compound; space group; method; remark; result
C9H6EuN3O7; P-1, triclinic; r2SCAN+rVV10; -; "energy above the hull (EAH) 178 meV/atom; atomisation energy per atom 5.39 eV/atom; density 2.59 g/cc"
TbNdCs2Te4; P-3m1, trigonal; HSE06; 4f levels left out; "calculated direct band gap 2.63 eV; calculated band gap including spin-orbit coupling 1.60 eV; calculated minimum direct band gap with spin-orbit coupling 2.45 eV"